Simulation summary

Formula & Space group & Case & Theory & Remark & Result \\
\hline
RbBiCr4O14 & P21/c & P on Cr's site, site 4e at 0.23 0.05 0.63, in equilibrium with the phases into which the crystal would decompose & r2SCAN with HSE06 band edges & - & formation energy with Fermi level at valence band top (charge +2) -0.35 eV; formation energy with Fermi level at valence band top (charge 0) 1.46 eV; formation energy with Fermi level at valence band top (charge -1) 2.77 eV \\
triclinic Ag2 As1 Cu1 O4 & P1 & Ni dopant on a Cu site, in the growth that favours it most & r2SCAN with HSE06 band edges & further charges may be stable & formation energy with Fermi level at valence band top (charge +1) 0.06 eV \\
tetragonal Al1 In2 Sb3 & I-4m2 & C dopant on a Sb site, site 4f at 0 0.5 0.58, in the growth that favours it most & r2SCAN+rVV10 with HSE06 band edges & - & formation energy with Fermi level at valence band top (charge 0) 2.99 eV; formation energy with Fermi level at valence band top (charge -1) 3.01 eV \\
1T-SnSe2 & P-3m1 & Sn on Se's site, in the growth that favours it most & r2SCAN+rVV10 with HSE06 band edges & further charges may be stable & formation energy with Fermi level at valence band top (charge +4) -2.18 eV; formation energy with Fermi level at valence band top (charge +2) -0.30 eV \\
tetragonal Ba1 La2 S5 Zn1 & I4/mcm & Zn vacancy, in the growth that favours it most & r2SCAN with HSE06 band edges & - & formation energy with Fermi level at valence band top (charge +2) 0.11 eV; formation energy with Fermi level at valence band top (charge +1) 0.95 eV; formation energy with Fermi level at valence band top (charge 0) 1.23 eV; formation energy with Fermi level at valence band top (charge -2) 2.89 eV \\
tetragonal Cd1 Hg2 Mg1 Te4 & I-42m & Cd antisite on the Mg site, in the growth that favours it most & r2SCAN+rVV10 with HSE06 band edges & - & formation energy with Fermi level at valence band top (charge +2) 0.63 eV; formation energy with Fermi level at valence band top (charge 0) -0.03 eV \\
tetragonal ordered SrSe0.75S0.25 & P4/mmm & Br dopant on a Se site, site 1c at 0.5 0.5 0, in the growth that favours it most & r2SCAN+rVV10 with HSE06 band edges & - & formation energy with Fermi level at valence band top (charge +1) -2.97 eV; formation energy with Fermi level at valence band top (charge 0) 0.09 eV \\
triclinic Au1 P1 S4 & P-1 & Br dopant on a S site, site 2i at 0.33 0.97 0.83, in the growth that favours it most & r2SCAN+rVV10 with HSE06 band edges & - & formation energy with Fermi level at valence band top (charge +1) 0.72 eV; formation energy with Fermi level at valence band top (charge 0) 1.51 eV; formation energy with Fermi level at valence band top (charge -1) 2.97 eV \\
orthorhombic Br1 Cu1 Hg1 Se1 & Pmma & Hg antisite on the Cu site, in equilibrium with the phases into which the crystal would decompose & r2SCAN+rVV10 with HSE06 band edges & further charges may be stable & formation energy with Fermi level at valence band top (charge +1) -0.32 eV; formation energy with Fermi level at valence band top (charge -1) 2.14 eV \\
Mg2SiSe4 & Pnma & interstitial Si, in the growth that favours it most & r2SCAN with HSE06 band edges & further charges may be stable & formation energy with Fermi level at valence band top (charge +4) -0.65 eV; formation energy with Fermi level at valence band top (charge +3) 0.14 eV; formation energy with Fermi level at valence band top (charge +2) 0.44 eV; formation energy with Fermi level at valence band top (charge +1) 1.99 eV; formation energy with Fermi level at valence band top (charge 0) 3.12 eV; formation energy with Fermi level at valence band top (charge -1) 5.48 eV \\
tetragonal cadmium silicon diphosphide (CdSiP2) & I-42d & Cd antisite on the P site, in the growth that favours it most & r2SCAN with HSE06 band edges & - & formation energy with Fermi level at valence band top (charge +2) 0.75 eV; formation energy with Fermi level at valence band top (charge +1) 1.09 eV; formation energy with Fermi level at valence band top (charge -1) 3.92 eV; formation energy with Fermi level at valence band top (charge -2) 6.36 eV \\
orthorhombic rubidium platinocyanide (Rb2Pt(CN)4) & Imma & Er dopant on a Pt site, in equilibrium with the phases into which the crystal would decompose & r2SCAN with HSE06 band edges & further charges may be stable & formation energy with Fermi level at valence band top (charge +1) 2.22 eV \\
LiNbO3-type magnesium titanium trioxide & R3c & Ti vacancy, in the growth that favours it most & r2SCAN with HSE06 band edges & further charges may be stable & formation energy with Fermi level at valence band top (charge -2) 10.82 eV; formation energy with Fermi level at valence band top (charge -3) 12.39 eV; formation energy with Fermi level at valence band top (charge -4) 14.57 eV \\
cubic strontium yttrate (SrY2O4) & Fd-3m & F dopant on an O site, in the growth that favours it most & r2SCAN with HSE06 band edges & further charges may be stable & formation energy with Fermi level at valence band top (charge +1) -3.60 eV; formation energy with Fermi level at valence band top (charge 0) 1.50 eV; formation energy with Fermi level at valence band top (charge -1) 6.56 eV \\
Ba2OTe & P4/nmm & K on Ba's site, site 2a at 0.75 0.25 0, in the growth that favours it most & r2SCAN+rVV10 with HSE06 band edges & further charges may be stable & formation energy with Fermi level at valence band top (charge 0) 1.42 eV; formation energy with Fermi level at valence band top (charge -1) 1.67 eV \\
tetragonal Be1 Se2 Zn1 & I-42d & Li dopant on a Zn site, in the growth that favours it most & r2SCAN with HSE06 band edges & further charges may be stable & formation energy with Fermi level at valence band top (charge 0) 1.03 eV; formation energy with Fermi level at valence band top (charge -1) 1.32 eV \\
HP-clinoenstatite magnesium metasilicate & - & Al dopant on a Si site, in the growth that favours it most & r2SCAN with HSE06 band edges & - & formation energy with Fermi level at valence band top (charge 0) 1.89 eV; formation energy with Fermi level at valence band top (charge -1) 3.46 eV \\
MgHf2O5 & Cmcm & interstitial Mg, in the growth that favours it most & r2SCAN with HSE06 band edges & further charges may be stable & formation energy with Fermi level at valence band top (charge +2) -8.12 eV; formation energy with Fermi level at valence band top (charge +1) -2.71 eV; formation energy with Fermi level at valence band top (charge 0) 2.65 eV \\
monoclinic Ge1 Te6 Ti1 & C2/m & Br dopant on a Te site, site 4i at 0.35 0 0.98, in the growth that favours it most & r2SCAN+rVV10 with HSE06 band edges & further charges may be stable & formation energy with Fermi level at valence band top (charge +1) 0.31 eV; formation energy with Fermi level at valence band top (charge -1) 1.39 eV; formation energy with Fermi level at valence band top (charge -3) 2.54 eV \\
Bi2Ge3O9 & P63/m & interstitial H, in the growth that favours it most & r2SCAN with HSE06 band edges & - & formation energy with Fermi level at valence band top (charge +1) -1.67 eV; formation energy with Fermi level at valence band top (charge -1) 4.92 eV \\
monoclinic barium pentatitanate (BaTi5O11) & P21/c & N dopant on an O site, site 4e at 0.48 0.24 0.24, in the growth that favours it most & r2SCAN with HSE06 band edges & further charges may be stable & formation energy with Fermi level at valence band top (charge +3) -3.62 eV; formation energy with Fermi level at valence band top (charge +2) -1.74 eV; formation energy with Fermi level at valence band top (charge +1) 0.21 eV; formation energy with Fermi level at valence band top (charge 0) 2.41 eV; formation energy with Fermi level at valence band top (charge -1) 4.34 eV \\
rhombohedral barium hexafluorostannate (BaSnF6) & R-3 & F self-interstitial, in the growth that favours it most & r2SCAN with HSE06 band edges & - & formation energy with Fermi level at valence band top (charge +1) 0.68 eV; formation energy with Fermi level at valence band top (charge 0) 2.38 eV; formation energy with Fermi level at valence band top (charge -1) 5.27 eV \\
monoclinic Cl2 Hg2 O2 Sr1 & P21/c & Cl antisite on the O site, site 4e at 0.33 0.08 1.0, in equilibrium with the phases into which the crystal would decompose & r2SCAN with HSE06 band edges & - & formation energy with Fermi level at valence band top (charge -1) 3.93 eV \\
stannite-type CZGeSe & - & Al dopant on a Ge site, in the growth that favours it most & r2SCAN with HSE06 band edges & - & formation energy with Fermi level at valence band top (charge 0) 0.69 eV; formation energy with Fermi level at valence band top (charge -1) 0.73 eV \\
α-trisilicon tetranitride & - & P dopant on a N site, site 6c at 0.0 0.69 0.04, in the growth that favours it most & r2SCAN with HSE06 band edges & - & formation energy with Fermi level at valence band top (charge -2) 13.26 eV; formation energy with Fermi level at valence band top (charge -3) 19.71 eV; formation energy with Fermi level at valence band top (charge -4) 25.74 eV \\
Y4GeO8 & Pnma & Mg on Y's site, site 8d at 0.1 0.01 0.53, in the growth that favours it most & r2SCAN with HSE06 band edges & - & formation energy with Fermi level at valence band top (charge +2) -0.35 eV; formation energy with Fermi level at valence band top (charge +1) 0.49 eV; formation energy with Fermi level at valence band top (charge 0) 2.00 eV; formation energy with Fermi level at valence band top (charge -1) 3.06 eV \\
rock-salt YN & Fm-3m & interstitial Li, in the growth that favours it most & r2SCAN with HSE06 band edges & - & formation energy with Fermi level at valence band top (charge +1) 0.87 eV; formation energy with Fermi level at valence band top (charge 0) 1.97 eV \\
monoclinic perovskite bismuth scandium oxide & - & Bi antisite on the Sc site, site 4c at 0.25 0.25 0, in the growth that favours it most & r2SCAN with HSE06 band edges & further charges may be stable & formation energy with Fermi level at valence band top (charge +2) -2.50 eV \\
zircon-type erbium(III) phosphate & - & Li interstitial defect, in the growth that favours it most & r2SCAN with HSE06 band edges & further charges may be stable & formation energy with Fermi level at valence band top (charge +1) -3.16 eV \\
polar orthorhombic zirconium(IV) oxide & - & P dopant on a Zr site, in the growth that favours it most & r2SCAN with HSE06 band edges & further charges may be stable & formation energy with Fermi level at valence band top (charge 0) 3.38 eV; formation energy with Fermi level at valence band top (charge -1) 6.35 eV \\
Ag2Ta4O11 & R-3c & N on O's site, site 36f at 0.03 0.28 0.53, in equilibrium with the phases into which the crystal would decompose & r2SCAN with HSE06 band edges & - & formation energy with Fermi level at valence band top (charge +3) 2.38 eV; formation energy with Fermi level at valence band top (charge +2) 2.65 eV; formation energy with Fermi level at valence band top (charge +1) 3.43 eV; formation energy with Fermi level at valence band top (charge 0) 4.77 eV; formation energy with Fermi level at valence band top (charge -1) 6.24 eV \\
tetragonal Al1 Cu1 Se4 Zn2 & I-42m & Mg dopant on a Cu site, in the growth that favours it most & r2SCAN with HSE06 band edges & - & formation energy with Fermi level at valence band top (charge +1) -0.61 eV; formation energy with Fermi level at valence band top (charge 0) 1.60 eV; formation energy with Fermi level at valence band top (charge -1) 4.46 eV \\